Simulation summary

monoclinic Al2Ta3Si4 (C2); r2SCAN; unit cell volume (Z = 2) 270.8 Å³
tetragonal PdCs2BrCl4 (P4/mmm); HSEsol; volume of the conventional unit cell (8 atoms) 271.8 Å³